{"formula": "tetragonal Pt6SnV", "sg": "P4/mmm", "xc": "DFT-r2SCAN", "net magnetisation [μB per formula unit]": 0.00}
{"formula": "monoclinic F8InNb", "sg": "P2_1/c", "xc": "r2SCAN+rVV10", "net magnetisation [μB per formula unit]": 0.00}
{"formula": "tetragonal As2Ga2GeLi4", "sg": "I-4m2", "xc": "DFT-r2SCAN", "net magnetisation [μB per formula unit]": 0.00}
{"formula": "tetragonal Al8CuY2", "sg": "P4/mmm", "xc": "DFT-r2SCAN", "net magnetisation [μB per formula unit]": 0.00}
{"formula": "monoclinic Nb2O6Sc", "sg": "P2_1/c", "xc": "DFT-r2SCAN", "net magnetisation [μB per formula unit]": 0.94}
{"formula": "tetragonal AgIn5Te8", "sg": "P-42m", "xc": "r2SCAN+rVV10", "net magnetisation [μB per formula unit]": 0.00}
{"formula": "zavaritskite (BiOF)", "sg": "P4/nmm", "xc": "rev-vdW-DF2", "net magnetisation [μB per formula unit]": 0.00}
{"formula": "Fe11Si", "sg": "Cmmm", "xc": "DFT (LDA)", "net magnetisation [μB per formula unit]": 21.21}
{"formula": "orthorhombic CaLiO4V", "sg": "Cmcm", "xc": "r2SCAN+U", "net magnetisation [μB per formula unit]": 0.00}
{"formula": "CeIn3", "sg": "Pm-3m", "xc": "optB88-vdW", "remark": "in its own antiferromagnetic order", "net magnetisation [μB per formula unit]": 0.00}
{"formula": "hexagonal GaGe2Li3Mg3", "sg": "P-62m", "xc": "DFT-PBE", "net magnetisation [μB per formula unit]": 0.00}
{"formula": "cubic AsYb", "sg": "Fm-3m", "xc": "DFT-PBEsol", "net magnetisation [μB per formula unit]": 0.00}
{"formula": "tetragonal IInLi", "sg": "I4/mmm", "xc": "DFT-r2SCAN", "net magnetisation [μB per formula unit]": 0.00}
{"formula": "hexagonal Al4VZn", "sg": "P6_322", "xc": "DFT-PBE", "remark": "another spin order may be lower", "net magnetisation [μB per formula unit]": 1.67}
{"formula": "Rb2ScPu3O12", "sg": "C2", "xc": "DFT-r2SCAN", "net magnetisation [μB per formula unit]": 5.00}
{"formula": "trigonal Ag6Cs2Cu44K", "sg": "P-3m1", "xc": "DFT-PBEsol", "net magnetisation [μB per formula unit]": 0.00}
{"formula": "rhombohedral Ag3Na2P2Rb", "sg": "R-3m", "xc": "r2SCAN+rVV10", "net magnetisation [μB per formula unit]": 0.00}
{"formula": "cubic MgOsSnZr", "sg": "F-43m", "xc": "r2SCAN+rVV10", "net magnetisation [μB per formula unit]": 0.00}
{"formula": "trigonal PtSe2Te2V", "sg": "P-3m1", "xc": "DFT-HSE06", "remark": "another spin order may be lower", "net magnetisation [μB per formula unit]": 1.55}
{"formula": "zinc-blende GaP", "sg": "F-43m", "xc": "DFT-r2SCAN", "net magnetisation [μB per formula unit]": 0.00}
{"formula": "orthorhombic Al5CeRu2", "sg": "Immm", "xc": "DFT-PBE", "net magnetisation [μB per formula unit]": 0.00}
{"formula": "cubic O20Sb12Ti", "sg": "I23", "xc": "DFT-r2SCAN", "net magnetisation [μB per formula unit]": 0.00}
{"formula": "triclinic GaLaO6Y2", "sg": "P1", "xc": "DFT-r2SCAN", "net magnetisation [μB per formula unit]": 0.00}
{"formula": "Ba4Si3Br2", "sg": "P21/m", "xc": "r2SCAN+rVV10", "net magnetisation [μB per formula unit]": 0.00}